Simulation summary

* K3 N3 W1 (space group Cmcm, no. 63), temperature: 600, bands: hse06, carriers: holes, doping: 19: phonons at Γ and the response to a field (r2SCAN) static permittivity entered in the AMSET transport calculation 10.0, effective polar optical phonon energy 38 meV
* I2 Mn1 O6 (space group P21, no. 4): r2SCAN and HSE06 (remark: signs depend on the cell's orientation) piezoelectric strain constant d34 32.0 pC/N, piezoelectric strain constant d36 -2.6 pC/N
* Bi3 Nb12 Ta1 (space group Pmmm, no. 47): DFT-r2SCAN EFG V_zz (Ta) -4.43 ×10²¹ V/m², quadrupole asymmetry parameter for tantalum 0.57, Ta quadrupolar coupling magnitude 339 MHz, maximum tantalum nuclear quadrupole resonance (NQR) frequency 70.3 MHz
* Na2 S4 Sc1 Ti1 (space group P2/m, no. 10): DFT-r2SCAN magnetic moment per atom 0.0 μ_B/atom